HgCd$_{3}$GeTe$_{6}$ (Cc), temperature: 300; PBEsol; PBEsol phonon thermal conductivity in the c direction at room temperature from the Boltzmann transport equation 0.34 W m-1 K-1
CaAl2Sb2O7 (R-3), temperature: 300; PBEsol; PBEsol phonon thermal conductivity in the c direction at room temperature from the Boltzmann transport equation 2.57 W m-1 K-1
wurtzite LaN (P63mc), temperature: 300; PBEsol; PBEsol phonon thermal conductivity in the c direction at room temperature from the Boltzmann transport equation 29.61 W m-1 K-1